Simulation summary

| Crystal | Symmetry | System | Functional | Remark | Surface ionisation energy [eV] | observed |
|---|---|---|---|---|---|---|
| silicon monotelluride | C2, no. 5 | atomically thin sheet, 2L | MS1 | - | 4.23 | - |
| Rh2O3(III)-type indium oxide(0 1 0) surface | - | outermost layer O, subsurface O and O, from the bulk band edges | DFT (r2SCAN) | - | 7.31 | In2O3 (Ia-3): surface ionisation energy = 8.15 eV |
| MgAlON | Pca21 | (100) surface, ending in MgAlN over O, from the bulk band edges | DFT (r2SCAN) | - | 5.44 | - |
| Cs2MnCl6(1 1 1) surface | Fm-3m, no. 225 | - | r²SCAN+U+rVV10 | - | 6.80 | - |
| MnSb2O4 | P42/mbc | (210) surface, ending in SbO2 over SbO2, O, Sb (out of SbO), O, Mn2Sb2, O, O, O (out of SbO), O, 2 O (out of SbO2), Sb (out of SbO2) and 2 Mn, from the bulk band edges | r²SCAN+U | - | 5.81 | - |
| SrZnV2O7(1 0 0) surface | P21/c, no. 14 | outermost layer O, subsurface O and SrZnVO2, from the bulk band edges | DFT (r2SCAN) | - | 7.67 | - |
| spinel CoRh2S4(1 1 0) surface | - | outermost layer CoRhS2, subsurface S, from the bulk band edges | DFT (r2SCAN) | - | 5.65 | - |
| VTe4(1 1 0) surface | P4/mcc, no. 124 | outermost layer Te, subsurface Te and V, from the bulk band edges | hybrid DFT (HSE06) | - | 4.57 | - |
| α-sodium aluminum hexahydride(0 1 0) surface | - | outermost layer H, subsurface H and NaH, from the bulk band edges | DFT (r2SCAN) | - | 5.41 | - |
| tin(II) monofluorophosphate(0 1 0) surface | P21/c, no. 14 | - | r²SCAN+rVV10 | - | 6.72 | - |
| Sr2FeTaO6 | P21/c | (10-1) surface, ending in half a plane of O over half a plane of O and O, from the bulk band edges | r²SCAN+U | - | 6.64 | - |
| LiUN2(1 0 1) surface | I41/amd, no. 141 | outermost layer Li, subsurface N, from the bulk band edges | DFT (r2SCAN) | - | 2.76 | - |
| Y3CuGeS7(10-10) surface | P63, no. 173 | outermost layer S, subsurface S and Y, from the bulk band edges | DFT (r2SCAN) | - | 5.81 | - |
| Mg2SnGeN4(1 1 0) surface | Pmn21, no. 31 | outermost layer SnN, subsurface Mg, from the bulk band edges | hybrid DFT (HSE06) | - | 5.38 | - |
| Ba24BeHf5O36(2 -1 0) surface | P-1, no. 2 | - | DFT (r2SCAN) | - | 3.36 | - |
| LaZn3P3(10-10) surface | P63/mmc, no. 194 | - | r²SCAN+rVV10 | - | 4.49 | - |
| BaGa(BO3)F2(10-12) surface | P63/m, no. 176 | outermost layer F (out of OF), subsurface O (out of OF) and F, from the bulk band edges | hybrid DFT (HSE06) | - | 8.96 | - |
| alpha-zinc metaphosphate(1 0 0) surface | - | outermost layer 2 O, subsurface P and O, from the bulk band edges | hybrid DFT (HSE06) | - | 11.99 | - |
| PbSnSTe | P21/m | (010) surface, 4.3 Å film | DFT-PBEsol | - | 4.70 | - |
| scheelite-type praseodymium arsenate(0 0 1) surface | - | - | DFT (r2SCAN) | 4f levels left out | 7.29 | - |
| FeAsS | P21/c | (010) surface, ending in AsS over Fe, from the bulk band edges | hybrid DFT (HSE06) | - | 5.63 | - |
| barium platinate(21-30) surface | P63mc, no. 186 | outermost layer O, subsurface O, Ba and O, from the bulk band edges | hybrid DFT (HSE06) | - | 5.88 | - |
| copper(I) azide(1 0 0) surface | I41/amd, no. 141 | outermost layer CuN3, subsurface N, from the bulk band edges | r²SCAN+rVV10 | - | 4.52 | - |
| Hf7ZrO16 | P-1 | (11-3) surface, ending in 4 O over 4 O and 4 O, from the bulk band edges | DFT (r2SCAN) | - | 7.20 | - |
| Cs2PdI2Br4 | I4/mmm | (101) surface, ending in half a plane of I over I, from the bulk band edges | hybrid DFT (HSE06) | - | 6.35 | - |
| W2MoSe6(0001) surface | P3m1, no. 156 | outermost layer Se, subsurface W, Se, Se and Mo, from the bulk band edges | r²SCAN+rVV10 | - | 5.09 | - |
| Ba2Mn2OSe2F2(1 0 1) surface | I4/mmm, no. 139 | outermost layer half a layer of Se, subsurface F, from the bulk band edges | hybrid DFT (HSE06) | - | 4.70 | - |
| barium zirconate(1 0 1) surface | Imma, no. 74 | outermost layer BaO, subsurface ZrO2, from the bulk band edges | DFT (r2SCAN) | - | 3.96 | - |
| Al2SbBi(1 1 0) surface | I-42d, no. 122 | film thickness 8.8 Å | hybrid DFT (HSE06) | - | 4.96 | - |
| Al2GeS | I-42d | (110) surface | r²SCAN+rVV10 | - | 5.23 | - |
| germanium telluride | P3m1, no. 156 | atomically thin sheet, layer count 1 | vdW-DF-C09 | doubtful | 5.33 | - |
| pyrochlore Bi2Sn2O7 | Fd-3m | (100) surface, ending in half a plane of Bi2Sn2 over O, from the bulk band edges | DFT (r2SCAN) | - | 5.55 | - |